Computed values

With r2SCAN, harmonic, at constant volume, we obtain for ScAu2Zn in Fm-3m (at: X) a harmonic heat capacity CV at 298 K (r2SCAN) of 96.8 J/(mol K).
With r2SCAN, harmonic, at constant volume, we obtain for Sc3BiSb2 in Immm a harmonic heat capacity CV at 298 K (r2SCAN) of 142.8 J/(mol K).
With r2SCAN, harmonic, at constant volume, we obtain for KNa8In4 in I4/mmm a harmonic heat capacity CV at 298 K (r2SCAN) of 317 J/(mol K).
With r2SCAN, harmonic, at constant volume, we obtain for YZr2Sn in Cmcm a harmonic heat capacity CV at 298 K (r2SCAN) of 96.0 J/(mol K).
Calculations on AgIn3Sb2Te2 in P-4m2 with r2SCAN+rVV10, harmonic, at constant volume yield a harmonic heat capacity CV at 298 K (r2SCAN) of 193.6 J/(mol K).
With r2SCAN, harmonic, at constant volume, we obtain for Zr2SnGe3 in Pmma a harmonic heat capacity CV at 298 K (r2SCAN) of 142.2 J/(mol K).
With r2SCAN, harmonic, at constant volume, we obtain for Mo2SbS2 in P2_1/m a harmonic heat capacity CV at 298 K (r2SCAN) of 110.0 J/(mol K).
Calculations on MgHgTeSe in R3m with r2SCAN+rVV10, harmonic, at constant volume yield a harmonic heat capacity CV at 298 K (r2SCAN) of 95.6 J/(mol K).
With r2SCAN, harmonic, at constant volume, we obtain for Li3VS4 in P-43m a harmonic heat capacity CV at 298 K (r2SCAN) of 168.8 J/(mol K).
Calculations on Mn2Pd3CuIn2 in R3m with r2SCAN, harmonic, at constant volume yield a harmonic heat capacity CV at 298 K (r2SCAN) of 192.0 J/(mol K).
With r2SCAN+rVV10, harmonic, at constant volume, we obtain for Pb3In4O12 in P-1 a harmonic heat capacity CV at 298 K (r2SCAN) of 380 J/(mol K).
With r2SCAN, harmonic, at constant volume, we obtain for Cd2Ti3O8 in C2/m a harmonic heat capacity CV at 298 K (r2SCAN) of 250 J/(mol K).